{"formula": "4H-SiC", "sg": "P63mc", "case": "B on Si's site next to vanadium (V, which isn't a vacancy) on Si's site", "xc": "r2SCAN", "lowest total energy found for defects 4.36 Å apart minus that of the nearest pair in the 0 charge state [eV]": 0.19}
{"formula": "C", "sg": "Fd-3m", "case": "substitutional magnesium dopant adjacent to a substitutional tin dopant", "xc": "r2SCAN", "lowest total energy found for defects 2.52 Å apart minus that of the nearest pair in the -2 charge state [eV]": 0.15, "lowest total energy found for defects 2.95 Å apart minus that of the nearest pair in the -2 charge state [eV]": 0.02, "lowest total energy found for defects 3.56 Å apart minus that of the nearest pair in the -2 charge state [eV]": 0.65}
{"formula": "α-Al2O3", "sg": "R-3c", "case": "Cl on O's site next to Mg on Al's site", "xc": "r2SCAN", "lowest total energy found for defects 3.22 Å apart minus that of the nearest pair in the 0 charge state [eV]": 0.29, "lowest total energy found for defects 3.43 Å apart minus that of the nearest pair in the 0 charge state [eV]": 0.25, "lowest total energy found for defects 3.56 Å apart minus that of the nearest pair in the 0 charge state [eV]": 0.32, "lowest total energy found for defects 3.86 Å apart minus that of the nearest pair in the 0 charge state [eV]": 0.31, "lowest total energy found for defects 4.16 Å apart minus that of the nearest pair in the 0 charge state [eV]": 0.38, "lowest total energy found for defects 4.33 Å apart minus that of the nearest pair in the 0 charge state [eV]": 0.47}
{"formula": "2H-MoS2", "sg": "P63/mmc", "case": "O on S's site next to Re on Mo's site", "xc": "r2SCAN", "lowest total energy found for defects 3.98 Å apart minus that of the nearest pair in the +1 charge state [eV]": -0.18, "lowest total energy found for defects 4.61 Å apart minus that of the nearest pair in the +1 charge state [eV]": -0.20, "lowest total energy found for defects 5.08 Å apart minus that of the nearest pair in the +1 charge state [eV]": -0.17}
{"formula": "anatase (TiO2)", "case": "titanium-site magnesium adjacent to a missing oxygen atom", "xc": "r2SCAN", "lowest total energy found for defects 3.87 Å apart minus that of the nearest pair in the 0 charge state [eV]": 0.28, "lowest total energy found for defects 4.24 Å apart minus that of the nearest pair in the 0 charge state [eV]": 0.31, "lowest total energy found for defects 4.27 Å apart minus that of the nearest pair in the 0 charge state [eV]": -0.18}
{"formula": "bixbyite In2O3", "sg": "Ia-3", "case": "Ga on In's site next to W on In's site", "xc": "r2SCAN", "lowest total energy found for defects 5.08 Å apart minus that of the nearest pair in the +3 charge state [eV]": 0.32, "lowest total energy found for defects 5.13 Å apart minus that of the nearest pair in the +3 charge state [eV]": 0.32}
{"formula": "wurtzite AlN", "sg": "P63mc", "case": "C on N's site next to Ca on Al's site", "xc": "r2SCAN", "lowest total energy found for defects 3.08 Å apart minus that of the nearest pair in the -2 charge state [eV]": -0.82, "lowest total energy found for defects 3.64 Å apart minus that of the nearest pair in the -2 charge state [eV]": -0.60, "lowest total energy found for defects 4.37 Å apart minus that of the nearest pair in the -2 charge state [eV]": -0.44}
{"formula": "argutite (GeO2)", "case": "germanium-site silicon adjacent to germanium-site silicon", "xc": "r2SCAN", "lowest total energy found for defects 4.41 Å apart minus that of the nearest pair in the 0 charge state [eV]": -0.04}